Computed values

[r2SCAN+rVV10] Hf2WV2Se10 (P-3m1): unit cell volume = 336.1 Å³, number of formula units Z = 1
[HSE06] RaCd2P2 (I4/mmm): unit cell volume = 257.1 Å³, number of atoms in the cell = 10
[r2SCAN] Zr2CN (P4/mmm): unit cell volume = 50.26 Å³, number of atoms in the cell = 4
[r2SCAN] K5CuO4 (C2/m, No. 12): unit cell volume (20 atoms) = 381.7 Å³